DFT results

| Crystal | Symmetry | System | Functional | Result |
|---|---|---|---|---|
| Ca$_{2}$Ga$_{2}$Se$_{5}$ | P$\bar{3}$m1 | - | PET-MAD-S 1.6+D3(BJ) (machine-learned potential) | lowest zone-center optical phonon frequency (negative if imaginary) 33.26 1/cm |
| In$_{3}$AlNAs$_{3}$ | Cm | constrained to the In$_{3}$AlNP$_{3}$ lattice | r²SCAN | lowest zone-center optical phonon frequency (negative if imaginary) 29.43 1/cm |
| LaRhNi | Imma | - | PET-OMat-S (machine-learned potential) | lowest zone-center optical phonon frequency (negative if imaginary) 84.72 1/cm |
| Ga2Al3N5 | Imm2 | at 15 GPa | r²SCAN | lowest zone-center optical phonon frequency (negative if imaginary) 133.3 1/cm; direction-averaged lattice contribution to the thermal conductivity at 300 K 143.3 W m⁻¹ K⁻¹; κ$_{l}$,avg (300 K, no isotope scattering) 153.8 W m⁻¹ K⁻¹ |
| Zn$_{2}$SSe | I$\bar{4}$2d | (110)-plane biaxial strain: +1% | MACE-MPA-0 (machine-learned potential) | lowest zone-center optical phonon frequency (negative if imaginary) 74.98 1/cm |
| HgCd$_{5}$S$_{3}$Se$_{3}$ | P3m1 | - | HSE | lowest zone-center optical phonon frequency (negative if imaginary) 21.17 1/cm |
| CaNiCuSi | P6$_{3}$mc | - | GGA-PBEsol | lowest zone-center optical phonon frequency (negative if imaginary) 59.52 1/cm; e-ph resistivity at 300 K (I ∥ ab) 6.251 micro-ohm cm; 300 K lattice-scattering resistivity along c 62.51 micro-ohm cm; λ$_{e}$-ph 0.234; electronic mean free path at T = 300 K 14.62 nm |
| SnGeO$_{4}$ | Pnc2 | - | GGA-PBEsol | lowest zone-center optical phonon frequency (negative if imaginary) 149.3 1/cm; direction-averaged lattice contribution to the thermal conductivity at 300 K 11.20 W m⁻¹ K⁻¹; κ$_{l}$,avg (300 K, no isotope scattering) 11.41 W m⁻¹ K⁻¹ |